Calculated properties

RuCoLa2Si2 (P-4m2, No. 115) by r²SCAN -> bulk modulus 62 GPa
film of AlTi4N3 (0001) on SiB3 (110) by r2SCAN+rVV10 with HSE06 band edges (remark: this method failed a lab check: a barrier's change between two metals on one substrate) -> electron barrier 0.859 eV, hole barrier 1.33 eV
TiYF7 (P21/c, No. 14) by r2SCAN+SOC -> valence spin splitting 0.00 meV, valence spin splitting coefficient α 0.00 eV Å, conduction spin splitting 0.00 meV, conduction spin splitting coefficient α 0.00 eV Å
RaSrCu3AmO7 (Pmm2) by r²SCAN (remark: One compound that might be among its lowest competing phases, Ra8Sr2Cu15Am5O35 (structure by analogy, space group Pmm2, with 65 atoms in its primitive cell), went uncalculated, so the energy above the hull may be too low) -> energy above hull 65 meV/atom
PbSe (111)/SrGeO3 (10-1) stack by r2SCAN+rVV10 -> work of separation 0.42 J/m², shortest distance across 2.42 Å, interface dipole -0.27 eV
I-42d AgAlTe2(101) on R-3m Bi2GeTe4(0001) by r2SCAN+rVV10 -> work of separation 0.22 J/m², shortest distance across 2.94 Å, interface dipole 0.23 eV
NbCoMnSi2 (I-4m2, No. 119) by GGA-PBEsol (remark: not the ground state) -> formation energy -0.46 eV/atom
Ni6Fe2Ge (C2/m, No. 12) by r2SCAN+SOC -> spin magnetisation 1.11 T